Compound; Space group; Method; Remark; Enthalpy of mixing ΔH_mix from the Cm end members Au₂HgSiSSe₃ and Au₂HgSiSTe₃ [meV per atom]
Au₂HgSiSTe₂Se; Cm; PBEsol+D3; doubtful: it includes the strain energy of another functional's geometry; 1.671